First-principles data

According to r2SCAN, Ba2Yb(BO3)2Cl (P21/m) has a unit cell volume (Z = 2) of 377.3 Å³ and a volume per atom of 15.72 Å³.

According to MS0, Ti2Nb2Ru (R-3m) has a unit cell volume (hexagonal axes) of 244.7 Å³ and a number of formula units Z of 3.

At the PBEsol level, Ca2HgNAs (P4/mmm) shows a unit cell volume (Z = 1) of 99.31 Å³.

According to PBE, TiTaAg2 (P4/mmm) has a unit cell volume (4 atoms) of 69.60 Å³.

According to PBE, Ca2ReN3 (Cmc21) has a unit cell volume (24 atoms) of 384.5 Å³.

At the r2SCAN+rVV10 level, CaNi2As2 (I4/mmm) shows a unit cell volume of 161.3 Å³, a number of atoms in the cell of 10 and a volume per atom of 16.13 Å³.

At the MACE-MPA-0 (machine-learned potential) level, Nb2MoCN2 (P-6m2) shows a unit cell volume of 65.19 Å³, a number of formula units Z of 1 and a volume per atom of 10.86 Å³.

At the GFN1-xTB (tight binding) level, Mo3S3Se2Te (P3m1) (remark: doubtful: it relaxed to a cell whose proportions differ from the given one's by over 8%) shows a unit cell volume of 168.2 Å³ and a number of atoms in the cell of 9.

At the SevenNet-l3i5 (machine-learned potential) level, Ge2Sn2S3Se (Cm) shows a unit cell volume of 390.4 Å³ and a number of formula units Z of 2.

According to r2SCAN+U, Ce5AsTe2F8 (R3m) has a unit cell volume (hexagonal axes) of 916.8 Å³, a number of atoms in the cell of 48 and a volume per atom of 19.10 Å³.

According to PBEsol, ordered Mg0.4Cd0.2Zn0.4Se (I-4m2) has a unit cell volume (20 atoms) of 499.7 Å³.

At the HSE06 level, Sr2YSbO6 (C2/m) shows a unit cell volume of 280.2 Å³ and a number of atoms in the cell of 20.

At the PET-OMat-S (machine-learned potential) level, CaAg2SnSe4 (I-42m) shows a unit cell volume of 482.9 Å³ and a number of atoms in the cell of 16.

At the LDA level, Cu2CaSiS4 (I-42m) shows a unit cell volume (Z = 2) of 296.4 Å³ and a volume per atom of 18.53 Å³.

At the r2SCAN level, AlAsO4 (P2/c) shows a unit cell volume of 105.6 Å³, a number of atoms in the cell of 12 and a volume per atom of 8.800 Å³.

At the AM05 level, NaNCO (R3m) shows a unit cell volume (hexagonal axes, Z = 3) of 177.6 Å³.

According to PBE, Li5Sn2 (R-3m) has a unit cell volume (hexagonal axes, 21 atoms) of 379.5 Å³.

According to r2SCAN+U, normal spinel Mg2SnO4 has a unit cell volume of 630.0 Å³ and a number of atoms in the cell of 56.

According to r2SCAN, ordered FeGa0.25Al0.75 (Pmmm) has a unit cell volume of 102.2 Å³, a number of atoms in the cell of 8 and a volume per atom of 12.78 Å³.

According to r2SCAN+rVV10, NH3 (P213) has a unit cell volume of 116.8 Å³, a number of formula units Z of 4 and a volume per atom of 7.300 Å³.

According to r2SCAN+rVV10, Zr3O7 (Pmmn) has a unit cell volume (Z = 8) of 941.6 Å³ and a volume per atom of 11.77 Å³.

According to r2SCAN, AcCdGa3 (I-4m2) has a unit cell volume (Z = 2) of 226.0 Å³.

At the Stillinger-Weber (force field) level, ordered Hg0.5Zn0.5S (P3m1) shows a unit cell volume of 89.25 Å³ and a number of atoms in the cell of 4.

At the mBEEF level, ZrSiO4 (Pmn21) shows a unit cell volume (Z = 2) of 132.8 Å³.